Calculated properties

Q: What does r2SCAN give for ZnIr<sub>4</sub>La<sub>2</sub>As<sub>3</sub> (space group P-4m2, #115)?
A: The mean Bader basin volume V<sub>Bader</sub> of La is 20.0 Å3, the mean Bader basin volume V<sub>Bader</sub> of Ir is 20.9 Å3, the mean Bader basin volume V<sub>Bader</sub> of Zn is 12.2 Å3 and the mean Bader basin volume V<sub>Bader</sub> of As is 16.3 Å3.

Task: estimate the r2SCAN+U result for WFeLaO<sub>6</sub> (space group Pc, #7).
Answer: mean Bader basin volume V<sub>Bader</sub> of La 17.3 Å3, mean Bader basin volume V<sub>Bader</sub> of Fe 7.4 Å3, mean Bader basin volume V<sub>Bader</sub> of W 8.4 Å3 and mean Bader basin volume V<sub>Bader</sub> of O 13.6 Å3

Q: What does r2SCAN give for GdLaLi<sub>2</sub>F<sub>8</sub> (space group I-4, #82)?
A: The mean Bader basin volume V<sub>Bader</sub> of Li is 3.1 Å3, the mean Bader basin volume V<sub>Bader</sub> of La is 17.4 Å3, the mean Bader basin volume V<sub>Bader</sub> of Gd is 13.6 Å3 and the mean Bader basin volume V<sub>Bader</sub> of F is 14.9 Å3.

Task: estimate the r2SCAN result for Pd<sub>2</sub>Ni<sub>2</sub>Ti<sub>2</sub>ZrAs<sub>4</sub> (space group Pm, #6).
Answer: mean Bader basin volume V<sub>Bader</sub> of Zr 13.3 Å3, mean Bader basin volume V<sub>Bader</sub> of Ti 10.5 Å3, mean Bader basin volume V<sub>Bader</sub> of Ni 12.5 Å3, mean Bader basin volume V<sub>Bader</sub> of Pd 18.1 Å3 and mean Bader basin volume V<sub>Bader</sub> of As 20.5 Å3

Task: estimate the r2SCAN result for Sc4BBi2 (space group I4/mmm).
Answer: mean Bader basin volume V<sub>Bader</sub> of Sc 12.7 Å3, mean Bader basin volume V<sub>Bader</sub> of B 19.8 Å3 and mean Bader basin volume V<sub>Bader</sub> of Bi 44.9 Å3

Q: What does r2SCAN give for Fe3Co3Ga2 (space group Pmmm)?
A: The mean Bader basin volume V<sub>Bader</sub> of Fe is 11.3 Å3, the mean Bader basin volume V<sub>Bader</sub> of Co is 12.0 Å3 and the mean Bader basin volume V<sub>Bader</sub> of Ga is 12.0 Å3.

Q: What does r2SCAN+U give for Sr6CaMn4O13 (space group P21)?
A: The mean Bader basin volume V<sub>Bader</sub> of Sr is 16.3 Å3, the mean Bader basin volume V<sub>Bader</sub> of Ca is 11.8 Å3, the mean Bader basin volume V<sub>Bader</sub> of Mn is 9.4 Å3 and the mean Bader basin volume V<sub>Bader</sub> of O is 14.1 Å3.

Q: What does r2SCAN give for Sn<sub>2</sub>Ga<sub>3</sub>CuY<sub>3</sub> (space group P-62m, #189)?
A: The mean Bader basin volume V<sub>Bader</sub> of Y is 16.8 Å3, the mean Bader basin volume V<sub>Bader</sub> of Cu is 17.2 Å3, the mean Bader basin volume V<sub>Bader</sub> of Ga is 21.3 Å3 and the mean Bader basin volume V<sub>Bader</sub> of Sn is 32.6 Å3.

Task: estimate the r2SCAN result for ScAgSeS (space group R3m, #160).
Answer: mean Bader basin volume V<sub>Bader</sub> of Ag 22.7 Å3, mean Bader basin volume V<sub>Bader</sub> of Sc 10.4 Å3, mean Bader basin volume V<sub>Bader</sub> of Se 27.6 Å3 and mean Bader basin volume V<sub>Bader</sub> of S 28.7 Å3

Q: What does r2SCAN give for RhCrAs<sub>2</sub> (space group Pmc2<sub>1</sub>, #26)?
A: The mean Bader basin volume V<sub>Bader</sub> of Cr is 10.6 Å3, the mean Bader basin volume V<sub>Bader</sub> of Rh is 15.7 Å3 and the mean Bader basin volume V<sub>Bader</sub> of As is 18.1 Å3.

Q: What does r2SCAN+rVV10 give for La<sub>2</sub>CaTe<sub>4</sub> (space group I-42d, #122)?
A: The mean Bader basin volume V<sub>Bader</sub> of Ca is 15.0 Å3, the mean Bader basin volume V<sub>Bader</sub> of La is 23.0 Å3 and the mean Bader basin volume V<sub>Bader</sub> of Te is 40.8 Å3.

Q: What does r2SCAN+rVV10 give for C<sub>12</sub>H<sub>44</sub>Cl<sub>12</sub>In<sub>2</sub>N<sub>6</sub>O<sub>4</sub> (space group P-1, #2)?
A: The mean Bader basin volume V<sub>Bader</sub> of N is 10.2 Å3, the mean Bader basin volume V<sub>Bader</sub> of H is 4.3 Å3, the mean Bader basin volume V<sub>Bader</sub> of In is 13.5 Å3, the mean Bader basin volume V<sub>Bader</sub> of C is 7.9 Å3, the mean Bader basin volume V<sub>Bader</sub> of O is 20.3 Å3 and the mean Bader basin volume V<sub>Bader</sub> of Cl is 32.2 Å3.

Q: What does r2SCAN give for In<sub>3</sub>AuRh<sub>2</sub>Mg<sub>3</sub> (space group P-62m, #189)?
A: The mean Bader basin volume V<sub>Bader</sub> of Mg is 6.0 Å3, the mean Bader basin volume V<sub>Bader</sub> of Rh is 24.3 Å3, the mean Bader basin volume V<sub>Bader</sub> of Au is 30.9 Å3 and the mean Bader basin volume V<sub>Bader</sub> of In is 21.7 Å3.

Task: estimate the r2SCAN+rVV10 result for Rb6Ba4Cu12Se13 (space group Im-3).
Answer: mean Bader basin volume V<sub>Bader</sub> of Rb 28.3 Å3, mean Bader basin volume V<sub>Bader</sub> of Ba 27.0 Å3, mean Bader basin volume V<sub>Bader</sub> of Cu 13.8 Å3 and mean Bader basin volume V<sub>Bader</sub> of Se 33.4 Å3

Task: estimate the r2SCAN result for IrTiCa<sub>2</sub>O<sub>6</sub> (space group P2<sub>1</sub>/c, #14).
Answer: mean Bader basin volume V<sub>Bader</sub> of Ca 11.2 Å3, mean Bader basin volume V<sub>Bader</sub> of Ti 6.8 Å3, mean Bader basin volume V<sub>Bader</sub> of Ir 11.8 Å3 and mean Bader basin volume V<sub>Bader</sub> of O 12.0 Å3

Q: What does r2SCAN give for Pt<sub>3</sub>RhMg (space group Cmcm, #63)?
A: The mean Bader basin volume V<sub>Bader</sub> of Mg is 4.9 Å3, the mean Bader basin volume V<sub>Bader</sub> of Rh is 16.2 Å3 and the mean Bader basin volume V<sub>Bader</sub> of Pt is 17.9 Å3.

Task: estimate the r2SCAN+rVV10 result for C<sub>26</sub>H<sub>18</sub>Cl<sub>6</sub>FeN<sub>10</sub>S<sub>2</sub> (space group P-1, #2).
Answer: mean Bader basin volume V<sub>Bader</sub> of Fe 8.1 Å3, mean Bader basin volume V<sub>Bader</sub> of C 9.9 Å3, mean Bader basin volume V<sub>Bader</sub> of N 12.5 Å3, mean Bader basin volume V<sub>Bader</sub> of H 5.9 Å3, mean Bader basin volume V<sub>Bader</sub> of S 32.1 Å3 and mean Bader basin volume V<sub>Bader</sub> of Cl 28.9 Å3

Task: estimate the r2SCAN result for Zn<sub>5</sub>Cu<sub>4</sub>Si (space group C2/m, #12).
Answer: mean Bader basin volume V<sub>Bader</sub> of Cu 12.6 Å3, mean Bader basin volume V<sub>Bader</sub> of Zn 13.9 Å3 and mean Bader basin volume V<sub>Bader</sub> of Si 15.2 Å3

Task: estimate the r2SCAN result for CCo2MnZn (space group No. 123).
Answer: mean Bader basin volume V<sub>Bader</sub> of Mn 10.4 Å3, mean Bader basin volume V<sub>Bader</sub> of Co 11.3 Å3, mean Bader basin volume V<sub>Bader</sub> of Zn 13.6 Å3 and mean Bader basin volume V<sub>Bader</sub> of C 8.7 Å3

Q: What does r2SCAN+rVV10 give for C<sub>9</sub>H<sub>14</sub>F<sub>6</sub>N<sub>3</sub>P (space group P-1, #2)?
A: The mean Bader basin volume V<sub>Bader</sub> of C is 8.8 Å3, the mean Bader basin volume V<sub>Bader</sub> of H is 5.7 Å3, the mean Bader basin volume V<sub>Bader</sub> of P is 2.2 Å3, the mean Bader basin volume V<sub>Bader</sub> of N is 14.1 Å3 and the mean Bader basin volume V<sub>Bader</sub> of F is 14.6 Å3.

Task: estimate the r2SCAN+rVV10 result for Ba6RhSe2I3 (space group C2/m).
Answer: mean Bader basin volume V<sub>Bader</sub> of Ba 30.4 Å3, mean Bader basin volume V<sub>Bader</sub> of Rh 44.3 Å3, mean Bader basin volume V<sub>Bader</sub> of Se 43.0 Å3 and mean Bader basin volume V<sub>Bader</sub> of I 53.4 Å3

Task: estimate the r2SCAN result for In<sub>3</sub>Zn<sub>2</sub>Mg<sub>2</sub> (space group Cmmm, #65).
Answer: mean Bader basin volume V<sub>Bader</sub> of Mg 7.5 Å3, mean Bader basin volume V<sub>Bader</sub> of Zn 24.6 Å3 and mean Bader basin volume V<sub>Bader</sub> of In 28.2 Å3

Q: What does r2SCAN give for Ti<sub>3</sub>SiC (space group Pnma, #62)?
A: The mean Bader basin volume V<sub>Bader</sub> of Ti is 10.4 Å3, the mean Bader basin volume V<sub>Bader</sub> of Si is 22.9 Å3 and the mean Bader basin volume V<sub>Bader</sub> of C is 13.0 Å3.

Q: What does r2SCAN+rVV10 give for C<sub>7</sub>H<sub>4</sub>F<sub>2</sub>O<sub>2</sub> (space group P2<sub>1</sub>/c, #14)?
A: The mean Bader basin volume V<sub>Bader</sub> of C is 8.9 Å3, the mean Bader basin volume V<sub>Bader</sub> of H is 4.7 Å3, the mean Bader basin volume V<sub>Bader</sub> of O is 16.4 Å3 and the mean Bader basin volume V<sub>Bader</sub> of F is 15.8 Å3.